{"formula": "Al3P2As", "sg": "P3m1", "xc": "GFN1-xTB (tight binding)", "conventional cell volume (Z = 1) [Å³]": 128.7}
{"formula": "BaIrIn2", "sg": "#63", "xc": "PBEsol", "conventional cell volume (Z = 4) [Å³]": 401.5}
{"formula": "luzonite-type Ga3AlAs4", "xc": "PBE", "conventional cell volume [Å³]": 191.3, "number of atoms in the cell": 8, "volume per atom [Å³]": 23.91}
{"formula": "Cs2PbMnBr6", "sg": "P-3m1", "xc": "r2SCAN+U+rVV10", "conventional cell volume [Å³]": 359.7, "number of atoms in the cell": 10}
{"formula": "Sb2O3 (antimony trioxide)", "sg": "#84", "xc": "PBE", "conventional cell volume [Å³]": 326.4, "number of formula units Z": 4}
{"formula": "ScIn2Ga2N5", "sg": "#8", "xc": "PET-MAD-S 1.6+D3(BJ) (machine-learned potential)", "conventional cell volume (20 atoms) [Å³]": 269.3, "volume per atom [Å³]": 13.46}
{"formula": "ZrIr2", "sg": "#65", "xc": "MACE-MPA-0 (machine-learned potential)", "conventional cell volume (12 atoms) [Å³]": 199.0, "volume per atom [Å³]": 16.59}
{"formula": "Rb2Li3VO4", "sg": "#72", "xc": "PBE+U", "conventional cell volume [Å³]": 584.8, "number of formula units Z": 4}
{"formula": "FePt6Ni", "sg": "#123", "xc": "PBEsol", "conventional cell volume (Z = 1) [Å³]": 113.0}
{"formula": "Ca4Cd2SbAsBi2", "sg": "#8", "xc": "PBEsol", "conventional cell volume [Å³]": 563.3, "number of atoms in the cell": 20, "volume per atom [Å³]": 28.17}
{"formula": "YHfGe", "sg": "P4/nmm", "xc": "PET-OMAD-S (machine-learned potential)", "conventional cell volume [Å³]": 132.5, "number of formula units Z": 2}
{"formula": "YZrN2", "sg": "#12", "xc": "PET-OMAD-S (machine-learned potential)", "conventional cell volume (8 atoms) [Å³]": 102.5}
{"formula": "In4GaSb5", "sg": "#82", "xc": "PBEsol", "conventional cell volume [Å³]": 666.5, "number of formula units Z": 2}
{"formula": "LiLu2NbO6", "sg": "#146", "xc": "AM05", "conventional cell volume (hexagonal axes, Z = 3) [Å³]": 379.7}
{"formula": "Ca3LaZn4", "sg": "#123", "xc": "r2SCAN", "conventional cell volume [Å³]": 199.7, "number of formula units Z": 1}
{"formula": "BaZrSiO5", "sg": "#15", "xc": "r2SCAN", "conventional cell volume [Å³]": 460.2, "number of atoms in the cell": 32}
{"formula": "Hf3SiO8", "sg": "#71", "xc": "PBEsol", "remark": "doubtful: two programs disagree under PBEsol", "conventional cell volume (24 atoms) [Å³]": 268.1}
{"formula": "Ba8Ge2AsP", "sg": "#139", "xc": "PET-MAD-S 1.6 (machine-learned potential)", "conventional cell volume [Å³]": 980.6, "number of formula units Z": 2}
{"formula": "RbBeF3", "sg": "#19", "xc": "r2SCAN", "conventional cell volume (20 atoms) [Å³]": 323.6, "volume per atom [Å³]": 16.18}
{"formula": "NiCu12Ga3", "sg": "Im-3m", "xc": "r2SCAN-L", "conventional cell volume (32 atoms) [Å³]": 387.5}
{"formula": "La2IrGa", "sg": "#38", "xc": "r2SCAN", "conventional cell volume (Z = 2) [Å³]": 206.6}
{"formula": "Pb6SSeTe4", "sg": "P3m1", "xc": "r2SCAN+rVV10", "conventional cell volume [Å³]": 381.8, "number of formula units Z": 1}
{"formula": "Ba3SrZr4O12", "sg": "P42/nmc", "xc": "r2SCAN", "conventional cell volume [Å³]": 585.6, "number of formula units Z": 2}
{"formula": "AgSbH5F", "sg": "I4mm", "xc": "r2SCAN", "conventional cell volume (16 atoms) [Å³]": 217.6}
{"formula": "La2RuRh4B4", "sg": "Fmmm", "xc": "r2SCAN", "conventional cell volume (Z = 4) [Å³]": 625.7}
{"formula": "thortveitite-type indium disilicate", "xc": "r2SCAN+rVV10", "conventional cell volume [Å³]": 261.8, "number of atoms in the cell": 22}
{"formula": "Ba4ZnCd", "sg": "#65", "xc": "r2SCAN", "conventional cell volume (12 atoms) [Å³]": 549.2}
{"formula": "Rb4S3", "sg": "Pmmm", "xc": "r2SCAN+rVV10", "conventional cell volume (7 atoms) [Å³]": 275.9}
{"formula": "Zn2GeSiN4", "sg": "#121", "xc": "r2SCAN", "conventional cell volume [Å³]": 171.8, "number of atoms in the cell": 16}
{"formula": "Mg3Pd4Al2", "sg": "#164", "xc": "LDA", "conventional cell volume [Å³]": 132.7, "number of formula units Z": 1}
{"formula": "Ga2S3 (gallium(III) sulfide)", "sg": "#8", "xc": "HSE06", "conventional cell volume [Å³]": 486.9, "number of atoms in the cell": 20}
{"formula": "Sc2CO", "sg": "R-3m", "xc": "r2SCAN", "conventional cell volume (hexagonal axes, Z = 3) [Å³]": 144.0}